Calculated properties

With a learned potential, harmonic, at constant volume, on a structure that the potential relaxed and DFT didn't, we obtain for KNa5B6O12 [C2, monoclinic] (element: Na) a harmonic vibrational heat capacity at T = 298 K using a machine-learning force field (MLFF) of 386 J/(mol K).
With a learned potential, harmonic, at constant volume, on a structure that the potential relaxed and DFT didn't, we obtain for K2Ga2As2O7 [P-3m1, trigonal] a harmonic vibrational heat capacity at T = 298 K using a machine-learning force field (MLFF) of 252 J/(mol K).
Calculations on YPd2Be5 [P-6m2] with a learned potential, harmonic, at constant volume, on a structure that the potential relaxed and DFT didn't yield a harmonic vibrational heat capacity at T = 298 K using a machine-learning force field (MLFF) of 157.6 J/(mol K).
With a learned potential, harmonic, at constant volume, on a structure that the potential relaxed and DFT didn't, we obtain for BaBiTeS2 [Pm, monoclinic] a harmonic vibrational heat capacity at T = 298 K using a machine-learning force field (MLFF) of 119.0 J/(mol K).